Computed values

r2SCAN meta-GGA gives BaSr3Ca4Sb4 in Amm2 a V/N of 35.5 Å³ per atom.